Calculated properties

CsPt2Si2 in I4/mmm, (001) surface by DFT (r2SCAN) -> surface energy 0.32 J/m2